DFT results

1. PdSn2 [No. 225]: HSE06 cell volume 270.1 Å³, number of atoms in the cell 12
2. NaAl2BiO6 [No. 146]: TM unit cell volume (hexagonal axes) 312.2 Å³, number of atoms in the cell 30
3. C15H16N2O2 [P-1]: r²SCAN+rVV10 conventional cell volume 637.7 Å³, number of formula units Z 2
4. PdPt6Sb [No. 123]: r²SCAN volume of the unit cell 126.6 Å³, number of formula units Z 1